Calculated properties

| formula | symmetry | method | net moment without the 4f moments of Pm [μB per formula unit] |
|---|---|---|---|
| PmYbS3 | Cmcm | r²SCAN | 0.00 |